r²SCAN gives YCdSn (I4/mmm) a decomposition energy ΔE_d (compound minus competing phases) of -12 meV per atom and a N(E_F) of 0.27 per eV per atom.
r²SCAN predicts that RuPS (P21/c) has a decomposition energy ΔE_d (compound minus competing phases) of -80 meV per atom.
r²SCAN+rVV10 predicts that YIrI (P-3m1) has a decomposition energy ΔE_d (compound minus competing phases) of 8 meV per atom and a N(E_F) of 0.35 per eV per atom.
r²SCAN gives Ge3(BO3)N3 (P63/m) a decomposition energy ΔE_d (compound minus competing phases) of 39 meV per atom.
r²SCAN predicts that Ba3Si2B6O16 (P-1) has a decomposition energy ΔE_d (compound minus competing phases) of -22 meV per atom.
r²SCAN predicts that FePdF5 (P-1) has a decomposition energy ΔE_d (compound minus competing phases) of 30 meV per atom.
r²SCAN gives HfReBeB (Amm2) a decomposition energy ΔE_d (compound minus competing phases) of 58 meV per atom and a N(E_F) of 0.09 per eV per atom.